We ran r²SCAN on rhombohedral Na2Nb4O11 (R-3c) and found that its electron eff. mass (ab plane) is 2.4 m₀ and its c-axis electron effective mass is 1.6 m₀. We ran r2SCAN+U on trigonal KMgNiAtO6 (P312) and found that its electron eff. mass (ab plane) is 0.89 m₀ and its c-axis electron effective mass is 1.7 m₀. We ran r2SCAN+U on Co2(OH)3Cl (C2/m) and found that its electron effective mass along the b axis is 37 m₀. When zircon-type PbThV2O8 (I-4m2) is calculated with r²SCAN, the electron eff. mass (ab plane) is 1.6 m₀ and the c-axis electron effective mass is 1.5 m₀. We ran r2SCAN+U on rhombohedral ZnTiW(PO4)3 (R3c) and found that its c-axis electron effective mass is 43 m₀. We ran r²SCAN on Ca3UP4 (P2/c) and found that its effective mass of electrons at an angle of 5° to the normal of the ab plane is 8.2 m₀, its electron mass 5° off the a-axis is 9.2 m₀ and its electron effective mass along the b axis is 13 m₀. We ran r2SCAN+U+rVV10 on triclinic MgNiCo5O12 (P1) and found that its m_n* at 15° to the bc-plane normal is 12 m₀ and its m_e* at 12° from b is 17 m₀. We ran r²SCAN on orthorhombic AgMgVO4 (Pnma) and found that its electron effective mass along the b axis is 1.8 m₀, its electron effective mass along a is 3.1 m₀ and its c-axis electron effective mass is 5.5 m₀.